Computed values

Sb3Te2 in R-3m | r2SCAN+rVV10 | cell volume V (hexagonal axes, 15 atoms) 468.6 Å³